Simulation summary

GaP0.107As0.893 (space group P63mc), random alloy | r²SCAN | mixing enthalpy ΔH_mix 2.3 meV per atom | interaction parameter Ω 0.049 eV per shared site | mass per unit volume 5.17 g/cm^3 | unit-cell volume increase over the Vegard value 0.0 %
Al0.254Pt0.746 (space group Fm-3m), random-alloy phase | r²SCAN | mixing enthalpy ΔH_mix -614.6 meV per atom | interaction parameter Ω -3.244 eV per shared site | mass per unit volume 16.88 g/cm^3 | unit-cell volume increase over the Vegard value -3.0 %
MnPt0.75Ir0.25 (space group P4/mmm), random-alloy phase | r²SCAN | mixing enthalpy ΔH_mix 17.4 meV per atom | interaction parameter Ω 0.185 eV per shared site | spin magnetisation per atom 0.00 μB/atom | mass per unit volume 14.33 g/cm^3 | unit-cell volume increase over the Vegard value 0.3 %
W0.85Hf0.15Se2 (space group P63/mmc), random-alloy phase | r2SCAN+rVV10 | mixing enthalpy ΔH_mix 42.0 meV per atom | interaction parameter Ω 0.988 eV per shared site | spin magnetisation per atom 0.03 μB/atom | mass per unit volume 8.91 g/cm^3 | unit-cell volume increase over the Vegard value -0.7 %
Ge0.5Sn0.5Se (space group Pnma), random-alloy phase | r2SCAN+rVV10 | mixing enthalpy ΔH_mix 6.3 meV per atom | interaction parameter Ω 0.050 eV per shared site | mass per unit volume 5.69 g/cm^3 | unit-cell volume increase over the Vegard value 0.4 %
Sc0.875Y0.125VO4 (space group I41/amd), random-alloy phase | r²SCAN | mixing enthalpy ΔH_mix 4.0 meV per atom | interaction parameter Ω 0.217 eV per shared site | mass per unit volume 3.84 g/cm^3 | unit-cell volume increase over the Vegard value 0.0 %
Ti0.25Sc0.75B2 (space group P6/mmm), random-alloy phase | r²SCAN | mixing enthalpy ΔH_mix 16.7 meV per atom | interaction parameter Ω 0.268 eV per shared site | mass per unit volume 3.86 g/cm^3 | unit-cell volume increase over the Vegard value -0.1 %
W0.872Te0.128S2 (space group R3m), random alloy | r2SCAN+rVV10 (remark: The semilocal gap was 0.10 eV narrower at other k-points than at the end members' valleys, so the gap is too wide by about that) | mixing enthalpy ΔH_mix 79.6 meV per atom | interaction parameter Ω 2.136 eV per shared site | mass per unit volume 7.02 g/cm^3 | unit-cell volume increase over the Vegard value 0.8 %
Ta2V0.5Co0.5O6 (space group P42/mnm), random-alloy phase | r2SCAN+U | mixing enthalpy ΔH_mix 0.1 meV per atom | interaction parameter Ω 0.004 eV per shared site | spin magnetisation per atom 0.00 μB/atom | mass per unit volume 8.20 g/cm^3 | unit-cell volume increase over the Vegard value 0.0 %
Hf0.233Zr0.767N (space group Fm-3m), random alloy | r²SCAN | mixing enthalpy ΔH_mix -3.8 meV per atom | interaction parameter Ω -0.043 eV per shared site | mass per unit volume 8.72 g/cm^3 | unit-cell volume increase over the Vegard value 0.1 %
Mn1.5Cr0.5B (space group I4/mcm), random-alloy phase | r²SCAN | mixing enthalpy ΔH_mix 1.9 meV per atom | interaction parameter Ω 0.015 eV per shared site | mass per unit volume 7.05 g/cm^3 | unit-cell volume increase over the Vegard value 2.0 %
PbSe0.489S0.511 (space group Fm-3m), random-alloy phase | r2SCAN+rVV10 | mixing enthalpy ΔH_mix 5.7 meV per atom | interaction parameter Ω 0.046 eV per shared site | mass per unit volume 7.90 g/cm^3 | unit-cell volume increase over the Vegard value 0.1 %
LaV0.125Ti0.875O3 (space group P21/c), random alloy | r2SCAN+U | mixing enthalpy ΔH_mix -4.3 meV per atom | interaction parameter Ω -0.195 eV per shared site | mass per unit volume 6.21 g/cm^3 | unit-cell volume increase over the Vegard value 0.1 %
Hf0.481Zr0.519Se2 (space group P-3m1), random-alloy phase | r2SCAN+rVV10 | mixing enthalpy ΔH_mix 0.4 meV per atom | interaction parameter Ω 0.005 eV per shared site | mass per unit volume 6.34 g/cm^3 | unit-cell volume increase over the Vegard value 0.0 %
La0.25Y0.75VO3 (space group P21/c), random-alloy phase | r2SCAN+U | mixing enthalpy ΔH_mix 14.2 meV per atom | interaction parameter Ω 0.380 eV per shared site | spin magnetisation per atom 0.40 μB/atom | mass per unit volume 5.77 g/cm^3 | unit-cell volume increase over the Vegard value 0.2 %
SiS0.222Se1.778 (space group Ibam), random-alloy phase | r2SCAN+rVV10 | mixing enthalpy ΔH_mix 1.7 meV per atom | interaction parameter Ω 0.026 eV per shared site | mass per unit volume 3.51 g/cm^3 | unit-cell volume increase over the Vegard value 0.3 %